Within PBEsol, KSn2 [Fd-3m, No. 227] is found to have a cell volume V (24 atoms) of 741.5 Å³ and a volume per atom of 30.90 Å³.
LaNiZnSi2 [I-4m2] was studied in r2SCAN, where its volume of the unit cell equals 171.1 Å³, its number of formula units Z equals 2 and its volume per atom equals 17.11 Å³.
Within PBEsol, CaIrGa6 [P4/mmm, No. 123] is found to have a unit cell volume (Z = 1) of 149.6 Å³.
Within r2SCAN+D4, beta-gallium monosulfide is found to have a unit cell volume of 172.6 Å³, a number of formula units Z of 4 and a volume per atom of 21.58 Å³.
Within r2SCAN, SrFe2In3 [Cmcm, No. 63] is found to have a volume of the unit cell of 547.7 Å³ and a number of formula units Z of 4.
Within r2SCAN, MgHg5Zn2 [Amm2] is found to have a unit cell volume of 349.1 Å³ and a number of formula units Z of 2.
Within PBE+D4, Ca2Bi [I4/mmm] is found to have a unit cell volume (Z = 4) of 391.3 Å³ and a volume per atom of 32.61 Å³.
La2Cu5Ge3 [Ibam, No. 72] was studied in r2SCAN, where its unit cell volume (40 atoms) equals 713.2 Å³.
Within PET-MAD-S 1.6 (machine-learned potential), Mo3Si5C8 [P3m1, No. 156] is found to have a cell volume V of 179.9 Å³ and a number of formula units Z of 1.
La4CuZn [P4/mmm, No. 123] was studied in PBEsol, where its unit cell volume equals 159.7 Å³ and its number of atoms in the cell equals 6.
CsSnCl5 [P-1] was studied in r2SCAN+rVV10, where its volume of the unit cell (Z = 2) equals 403.9 Å³ and its volume per atom equals 28.85 Å³.
Within MACE-MPA-0 (machine-learned potential), HfW2TaC4 [C2/m] is found to have a conventional cell volume (Z = 2) of 176.4 Å³ and a volume per atom of 11.03 Å³.
Ga2GeS [I-42d] was studied in PBEsol, where its cell volume V equals 350.6 Å³, its number of atoms in the cell equals 16 and its volume per atom equals 21.91 Å³.
Within PBE+U, BaHoFe4O7 [P21] is found to have a volume of the conventional unit cell of 372.6 Å³, a number of formula units Z of 2 and a volume per atom of 14.33 Å³.
Cd2Zn3S3Te2 [R3m, No. 160] was studied in Stillinger-Weber (force field), where its cell volume (hexagonal axes) equals 749.5 Å³ and its number of formula units Z equals 3.
ZrIrCoAl [F-43m, No. 216] was studied in HISS, where its unit-cell volume (16 atoms) equals 242.5 Å³.